r2SCAN+U+rVV10 gives CsCoFe2Cl8 [P-1] an energy above hull of 94 meV/atom, a states at Fermi level of 0.64 per eV per atom, an unenhanced Sommerfeld coefficient of 18.1 mJ/(mol K²) and a density of 2.98 g/cm³.